Simulation summary

Crystal, Space group, Functional, Optical refractive index, Refractive index anisotropy (Δn), measured
triclinic Rb2U3O8(IO3)4, "P-1, #2", "r2SCAN, of the electrons alone, at long wavelengths", 1.912, 0.337, -
AgI, R3m, "r2SCAN, of the electrons alone, at long wavelengths", 2.465, 0.090, "AgI (iodyrite, P63mc): size of the birefringence 0.01 (single crystal, at 589 nm); AgI (phase not stated): refractive index 2.267 (at 486 nm, interference)"
tetragonal Li3BeAsS, "P4/nmm, #129", "r2SCAN, of the electrons alone, at long wavelengths", 2.421, 0.269, -
rhombohedral SrSiF6 (strontium hexafluorosilicate), "R-3, #148", "r2SCAN, of the electrons alone, at long wavelengths", 1.393, 0.004, -
triclinic Y2Ti3MoO12, "P-1, #2", "r2SCAN, of the electrons alone, at long wavelengths", 2.261, 0.113, -
RbB3O5, I-4, "r2SCAN, of the electrons alone, at long wavelengths", 1.565, 0.059, -
rhombohedral Ca3B2N4, "R-3m, #166", "r2SCAN, of the electrons alone, at long wavelengths", 1.992, 0.053, -
hexagonal LiMgBO3 (lithium magnesium borate), "P63/m, #176", "r2SCAN, of the electrons alone, at long wavelengths", 1.632, 0.037, -